First-principles data

Task: estimate the PBEsol result for ScInN2 (P3m1) (at 4 GPa).
Answer: lowest optical phonon at the zone centre (negative if imaginary) 122.7 cm⁻¹, mean lattice thermal conductivity at 300 K 54.72 W/(m K), lattice thermal conductivity across the c axis at 300 K 61.51 W/(m K), lattice thermal conductivity along the c axis at 300 K 41.15 W/(m K) and mean lattice thermal conductivity at 300 K with a single isotope of each element 54.96 W/(m K)

Task: estimate the r2SCAN result for Ba3SrSi2S8 (C2).
Answer: lowest optical phonon at the zone centre (negative if imaginary) 48.48 cm⁻¹, mean electronic relative permittivity 4.310 and long-wavelength refractive index (mean over directions) 2.076